a search for surface states (r2SCAN+rVV10) gives In<sub>7</sub>GaAs<sub>8</sub> in F-43m a calculated reach of empty surface states into the gap of 0.00 eV, a calculated reach of filled surface states into the gap of 0.00 eV and a calculated part of the gap that surface states fill of 0.00 eV.
a search for surface states (r2SCAN) gives BSb in F-43m (remark: a learned potential puts a cut that couldn't be used 0.27 J/m² lower) a calculated reach of empty surface states into the gap of 0.66 eV, a calculated reach of filled surface states into the gap of 0.00 eV and a calculated part of the gap that surface states fill of 0.66 eV.